Computed values

Compound, Space group, Case, Functional, Remark, Result
Cs3Tl2Pb4, Immm, -, HSE06, -, "calculated smallest direct band-gap energy Eg,dir 0.94 eV; bandgap calculated with spin–orbit coupling (SOC) 0.71 eV"
MoSiGe, P3212, at 3 GPa, rSCAN, doubtful: the gap is so narrow that the bands may be crossed or inverted, calculated direct band gap 0.551 eV